F2 Fe3 O8 P2 [#5] was studied in r2SCAN+U, where its volume of the unit cell (Z = 4) equals 721.8 Å³.

Within HISS, As1 Ba1 I1 Sr1 [#160] is found to have a volume of the unit cell (hexagonal axes) of 467.3 Å³ and a number of formula units Z of 3.

Cd3 Mg1 Sr2 [#8] was studied in PBEsol (remark: doubtful: two programs disagree under PBEsol), where its volume of the unit cell equals 341.8 Å³ and its number of formula units Z equals 2.

Ni3 Sn4 [#12] was studied in HSEsol, where its volume of the unit cell (Z = 2) equals 238.4 Å³.

B1 Sn3 Zr5 [#193] was studied in PBEsol, where its volume of the unit cell (Z = 2) equals 357.3 Å³.

Within r2SCAN, B2 Mo1 Pt1 [#62] is found to have a volume of the unit cell of 173.3 Å³, a number of formula units Z of 4 and a volume per atom of 10.83 Å³.

Pt1 Rh1 Te3 [#166] was studied in r2SCAN+rVV10, where its volume of the unit cell (hexagonal axes, 30 atoms) equals 706.8 Å³.

Within vdW-DF2, RbRuF6 [R-3m] is found to have a volume of the unit cell (hexagonal axes, Z = 3) of 404.5 Å³.